Calculations on C36H36Fe2O2S2Sn (P1) with r²SCAN+rVV10 yield an electron occupation of the 3d subshell per iron atom of 6.7, a Fe 3d-band center vs. VBM (occupied states) of -0.65 eV, an electron occupation of the 5s subshell per tin atom of 1.0, a Sn 5s-band center vs. VBM (occupied states) of -7.58 eV, an electron occupation of the 5p subshell per tin atom of 1.6 and a Sn 5p-band center vs. VBM (occupied states) of -2.96 eV. With r2SCAN, we obtain for La3AuZn3 (Imm2) an electron occupation of the 5d subshell per lanthanum atom of 2.6, a centroid of the occupied La 5d PDOS (EF = 0) of -1.66 eV, an electron occupation of the 4f subshell per lanthanum atom of 0.2, a centroid of the occupied La 4f PDOS (EF = 0) of -1.28 eV, an electron occupation of the 5d subshell per gold atom of 9.6 and a centroid of the occupied Au 5d PDOS (EF = 0) of -5.05 eV. Calculations on NiIr3 (C2/m) with r2SCAN yield an electron occupation of the 3d subshell per nickel atom of 8.7, a centroid of the occupied Ni 3d PDOS (EF = 0) of -2.13 eV, an electron occupation of the 5d subshell per iridium atom of 7.9 and a centroid of the occupied Ir 5d PDOS (EF = 0) of -3.87 eV. With r2SCAN, we obtain for MoRh2 (Pnma) an electron occupation of the 4d subshell per molybdenum atom of 5.1, a centroid of the occupied Mo 4d PDOS (EF = 0) of -3.03 eV, an electron occupation of the 4d subshell per rhodium atom of 8.2 and a centroid of the occupied Rh 4d PDOS (EF = 0) of -3.29 eV. Calculations on C6H3ClF3NO (P21/c) with r²SCAN+rVV10 yield an electron occupation of the 2p subshell per carbon atom of 2.3, a C 2p-band center vs. VBM (occupied states) of -5.99 eV, an electron occupation of the 1s subshell per hydrogen atom of 0.6, a H 1s-band center vs. VBM (occupied states) of -6.92 eV, an electron occupation of the 2p subshell per oxygen atom of 4.7 and an O 2p-band center vs. VBM (occupied states) of -3.10 eV. With r2SCAN, we obtain for In2Ga9Al (P4/mmm) an electron occupation of the 5s subshell per indium atom of 1.2, a centroid of the occupied In 5s PDOS (EF = 0) of -4.58 eV, an electron occupation of the 5p subshell per indium atom of 1.6, a centroid of the occupied In 5p PDOS (EF = 0) of -3.74 eV, an electron occupation of the 4s subshell per gallium atom of 1.2 and a centroid of the occupied Ga 4s PDOS (EF = 0) of -5.54 eV. With r2SCAN, we obtain for SrLaIr4Ge4 (P4/mmm) an electron occupation of the 4s subshell per germanium atom of 1.4, a centroid of the occupied Ge 4s PDOS (EF = 0) of -9.65 eV, an electron occupation of the 4p subshell per germanium atom of 2.9 and a centroid of the occupied Ge 4p PDOS (EF = 0) of -4.13 eV. Calculations on C14H22N2NiO4S4 (P-1) with r²SCAN+rVV10 yield an electron occupation of the 2p subshell per nitrogen atom of 3.5, a N 2p-band center vs. VBM (occupied states) of -8.14 eV, an electron occupation of the 1s subshell per hydrogen atom of 0.6, a H 1s-band center vs. VBM (occupied states) of -6.18 eV, an electron occupation of the 3d subshell per nickel atom of 8.8 and a Ni 3d-band center vs. VBM (occupied states) of -1.12 eV. With r2SCAN, we obtain for Na3Sr2TaO6 (C2/m) an electron occupation of the 5d subshell per tantalum atom of 2.4, a Ta 5d-band center vs. VBM (occupied states) of -2.77 eV, an electron occupation of the 2p subshell per oxygen atom of 5.2 and an O 2p-band center vs. VBM (occupied states) of -1.33 eV. With r2SCAN, we obtain for Dy4B6O15 (C2/c) an electron occupation of the 5d subshell per dysprosium atom of 1.1, a Dy 5d-band center vs. VBM (occupied states) of -2.73 eV, an electron occupation of the 2p subshell per boron atom of 1.0, a B 2p-band center vs. VBM (occupied states) of -5.20 eV, an electron occupation of the 2p subshell per oxygen atom of 4.9 and an O 2p-band center vs. VBM (occupied states) of -2.71 eV. With r2SCAN, we obtain for YRh2IrGa4 (R-3m) an electron occupation of the 4d subshell per yttrium atom of 2.1, a centroid of the occupied Y 4d PDOS (EF = 0) of -2.14 eV, an electron occupation of the 4d subshell per rhodium atom of 8.4, a centroid of the occupied Rh 4d PDOS (EF = 0) of -2.72 eV, an electron occupation of the 5d subshell per iridium atom of 8.1 and a centroid of the occupied Ir 5d PDOS (EF = 0) of -3.31 eV. Calculations on KNaFeSi4O10 (P-1) with r²SCAN+U yield an electron occupation of the 3p subshell per potassium atom of 6.0, a K 3p-band center vs. VBM (occupied states) of -13.73 eV, an electron occupation of the 3d subshell per iron atom of 6.2, a Fe 3d-band center vs. VBM (occupied states) of -3.27 eV, an electron occupation of the 3p subshell per silicon atom of 0.9 and a Si 3p-band center vs. VBM (occupied states) of -6.98 eV.